DFT results

La2SbO in P4/nmm
functional: r²SCAN
volume of the unit cell: 207.9 Å³
number of formula units Z: 2

Pt2PdMgN3F3 in Pm
functional: PET-MAD-S 1.6 (machine-learned potential)
volume of the unit cell: 130.8 Å³
number of atoms in the cell: 10

BeLiBO3 in Cc
functional: r²SCAN
volume of the unit cell: 189.1 Å³
number of atoms in the cell: 24

BaPd2Sb in R-3m
functional: r²SCAN
volume of the unit cell (hexagonal axes, 12 atoms): 309.5 Å³